DFT results

MnSn2F6 in C2/c | HSE06 | max abs(m) in Mn atomic spheres: 4.19 μ_B
Na3OsO5 in P3121 | HSE06 | max abs(m) in Os atomic spheres: 0.37 μ_B
CrTiIrO6 in P42nm | HSE06 | max abs(m) in Cr atomic spheres: 2.34 μ_B | max abs(m) in Ir atomic spheres: 0.80 μ_B | max abs(m) in O atomic spheres: 0.12 μ_B
BaSrRhO4 in I4mm | HSE06 | max abs(m) in Rh atomic spheres: 0.52 μ_B | max abs(m) in O atomic spheres: 0.17 μ_B
LiPb2NiO6 in P1 | HSE06 | max abs(m) in Ni atomic spheres: 0.88 μ_B
CuNiI4 in C2 | HSE06 | max abs(m) in Ni atomic spheres: 1.57 μ_B | max abs(m) in Cu atomic spheres: 0.42 μ_B | max abs(m) in I atomic spheres: 0.12 μ_B
tantalum diselenide (TaSe2) in Fmm2 | HSE06 | max abs(m) in Ta atomic spheres: 0.45 μ_B
SnIrS4 in C2/m | HSE06 | max abs(m) in Ir atomic spheres: 0.23 μ_B | max abs(m) in S atomic spheres: 0.11 μ_B
RaCo2(PO4)2·H2O in C2 | HSE06 | max abs(m) in Co atomic spheres: 2.61 μ_B
MnCrTi3(PO4)6 in P1 | HSE06 | max abs(m) in Mn atomic spheres: 4.34 μ_B | max abs(m) in Cr atomic spheres: 1.71 μ_B
NaPdPtO4 in Imma | HSE06 | max abs(m) in Pd atomic spheres: 0.56 μ_B | max abs(m) in O atomic spheres: 0.16 μ_B
LaOsO5 in C2/c | HSE06 | max abs(m) in Os atomic spheres: 0.36 μ_B | max abs(m) in O atomic spheres: 0.14 μ_B
Ca2CrNbO6 in I4/m | HSE06 | max abs(m) in Cr atomic spheres: 2.39 μ_B